First-principles data

CrRh2 [Immm] was studied in r2SCAN meta-GGA (remark: not the ground state; doubtful: a missing or small moment may come from starting with too little spin, or none), where its unit cell volume (6 atoms) equals 77.97 Å³.
Within r2SCAN meta-GGA, Ca2BiPdO6 [P2_1/c, #14] is found to have a unit cell volume (20 atoms) of 255.4 Å³ and a volume per atom of 12.77 Å³.
Tl4PbTe3 [I4/mcm, #140] was studied in BLYP, where its conventional cell volume (32 atoms) equals 1224 Å³ and its volume per atom equals 38.24 Å³.
Within r2SCAN meta-GGA, LaNi2Si2 [I4/mmm, #139] is found to have a conventional cell volume of 162.8 Å³, a number of formula units Z of 2 and a volume per atom of 16.28 Å³.
Within optB88-vdW, Lu2Rh3Ge [R-3m, #166] is found to have a unit cell volume (hexagonal axes, 18 atoms) of 311.6 Å³.
Cs2Cu3IrF12 [R-3m, #166] was studied in r²SCAN+U, where its volume of the unit cell (hexagonal axes) equals 873.2 Å³ and its number of formula units Z equals 3.
Ca4PbO5 [I4, #79] was studied in DFT (PBEsol), where its cell volume (20 atoms) equals 288.4 Å³ and its volume per atom equals 14.42 Å³.
CuNbS2 [P-3m1, #164] was studied in r2SCAN meta-GGA, where its volume of the conventional unit cell equals 135.6 Å³ and its number of formula units Z equals 2.
Mg2ZnTe3 [Cmc2_1, #36] was studied in HSE06 hybrid DFT, where its volume of the unit cell (24 atoms) equals 771.6 Å³ and its volume per atom equals 32.15 Å³.
Within DFT (PBEsol), hexagonal close-packed osmium is found to have a unit cell volume (2 atoms) of 27.81 Å³.
TiTaSn [I4/mmm, #139] was studied in r2SCAN meta-GGA, where its volume of the conventional unit cell equals 233.8 Å³, its number of formula units Z equals 4 and its volume per atom equals 19.48 Å³.
β-TiIr [Pm-3m, #221] was studied in DFT (PBEsol), where its volume of the unit cell (2 atoms) equals 29.35 Å³.